{"formula": "In0.0625Ga0.9375N/Al0.25Ga0.75N interface, (0001) orientation, at the in-plane lattice constant of GaN", "xc": "HSE06 with spin–orbit coupling", "electron barrier from the first layer into the second [eV]": 0.461, "theoretical first layer's gap [eV]": 2.962, "theoretical second layer's gap [eV]": 3.683}
{"formula": "In0.625Ga0.375As0.75P0.25/InP on InP(001)", "xc": "HSE06 with spin–orbit coupling", "electron barrier from the first layer into the second [eV]": 0.255, "hole barrier from the first layer into the second [eV]": 0.365, "theoretical first layer's gap [eV]": 0.764, "theoretical second layer's gap [eV]": 1.384}
{"formula": "In0.5Ga0.5As0.3125P0.6875/In0.3125Ga0.6875As interface, (001) orientation, at the in-plane lattice constant of InP", "xc": "HSE06 with spin–orbit coupling", "electron barrier from the first layer into the second [eV]": -0.341, "hole barrier from the first layer into the second [eV]": -0.217, "theoretical first layer's gap [eV]": 1.147, "theoretical second layer's gap [eV]": 0.589}
{"formula": "In0.4375Ga0.5625As0.9375Sb0.0625/In0.125Ga0.875As0.625Sb0.375 interface, (001) orientation, at the in-plane lattice constant of InP", "xc": "HSE06 with spin–orbit coupling", "electron barrier from the first layer into the second [eV]": 0.301, "hole barrier from the first layer into the second [eV]": -0.244, "theoretical first layer's gap [eV]": 0.539, "theoretical second layer's gap [eV]": 0.596}
{"formula": "Hg0.625Mg0.375S/Cd0.875Mg0.125S interface, (001) orientation, at the in-plane lattice constant of InP", "xc": "HSE06 with spin–orbit coupling", "electron barrier from the first layer into the second [eV]": 0.484, "hole barrier from the first layer into the second [eV]": 0.300, "theoretical first layer's gap [eV]": 1.524, "theoretical second layer's gap [eV]": 2.309}
{"formula": "β-Al1.25In0.25Ga0.5O3/β-Ga2O3 interface, (010) orientation, at the in-plane lattice constant of β-Al0.25Ga1.75O3", "xc": "a dielectric-dependent hybrid with spin–orbit coupling", "electron barrier from the first layer into the second [eV]": -0.746, "theoretical first layer's gap [eV]": 5.965, "theoretical second layer's gap [eV]": 5.107}
{"formula": "Si0.46875Ge0.53125/germanium interface, (001) orientation, at the in-plane lattice constant of Ge", "xc": "HSE06 with spin–orbit coupling", "electron barrier from the first layer into the second [eV]": 0.305, "hole barrier from the first layer into the second [eV]": -0.270, "theoretical first layer's gap [eV]": 0.681, "theoretical second layer's gap [eV]": 0.716}
{"formula": "In0.4375Al0.5Ga0.0625P/Al0.4375Ga0.5625As interface, (110) orientation, at the in-plane lattice constant of GaAs", "xc": "HSE06 with spin–orbit coupling", "electron barrier from the first layer into the second [eV]": 0.265, "hole barrier from the first layer into the second [eV]": -0.531, "theoretical first layer's gap [eV]": 2.187, "theoretical second layer's gap [eV]": 1.921}
{"formula": "strontium zirconate/potassium niobate interface, (001) orientation, at the in-plane lattice constant of SrSn0.75Ti0.25O3", "xc": "a dielectric-dependent hybrid with spin–orbit coupling", "remark": "this method failed a lab check: barrier for electrons", "electron barrier from the first layer into the second [eV]": -2.472}
{"formula": "germanium/Si0.1875Ge0.8125 interface, (001) orientation, at the in-plane lattice constant of Si0.5Ge0.5", "xc": "HSE06 with spin–orbit coupling", "electron barrier from the first layer into the second [eV]": -0.065, "hole barrier from the first layer into the second [eV]": 0.196, "theoretical first layer's gap [eV]": 0.681, "theoretical second layer's gap [eV]": 0.812}
{"formula": "MgS0.3125Te0.6875/ZnTe on ZnTe(001)", "xc": "HSE06 with spin–orbit coupling", "electron barrier from the first layer into the second [eV]": 0.016, "hole barrier from the first layer into the second [eV]": -0.715, "theoretical first layer's gap [eV]": 2.688, "theoretical second layer's gap [eV]": 1.989}
{"formula": "AlAs0.0625P0.375Sb0.5625/indium phosphide interface, (001) orientation, at the in-plane lattice constant of In0.5Al0.5As", "xc": "HSE06 with spin–orbit coupling", "electron barrier from the first layer into the second [eV]": -0.430, "hole barrier from the first layer into the second [eV]": 0.408, "theoretical first layer's gap [eV]": 1.41, "theoretical second layer's gap [eV]": 1.39}
{"formula": "Si0.875Sn0.125/Si0.34375Ge0.5625Sn0.09375 interface, (001) orientation, at the in-plane lattice constant of Ge", "xc": "HSE06 with spin–orbit coupling", "electron barrier from the first layer into the second [eV]": 0.459, "theoretical second layer's gap [eV]": 0.843}
{"formula": "In0.875Ga0.125P/InAs0.875P0.125 on In0.6875Al0.3125As(001)", "xc": "HSE06 with spin–orbit coupling", "electron barrier from the first layer into the second [eV]": -0.417, "hole barrier from the first layer into the second [eV]": -0.351, "theoretical first layer's gap [eV]": 1.203, "theoretical second layer's gap [eV]": 0.436}
{"formula": "Hg0.5Cd0.5Se/Zn0.25Cd0.75Se interface, (001) orientation, at the in-plane lattice constant of ZnTe", "xc": "HSE06 with spin–orbit coupling", "electron barrier from the first layer into the second [eV]": 0.702, "hole barrier from the first layer into the second [eV]": 0.263, "theoretical first layer's gap [eV]": 0.504, "theoretical second layer's gap [eV]": 1.469}
{"formula": "sodium tantalate/La0.5Y0.5GaO3 interface, (001) orientation, at the in-plane lattice constant of SrTiO3", "xc": "a dielectric-dependent hybrid with spin–orbit coupling", "remark": "this method failed a lab check: barrier for electrons", "electron barrier from the first layer into the second [eV]": 1.622}